Q: What does r2SCAN give for CoNi2Zn in P4/mmm?
A: The cell volume V (4 atoms) is 44.52 Å³ and the volume per atom is 11.13 Å³.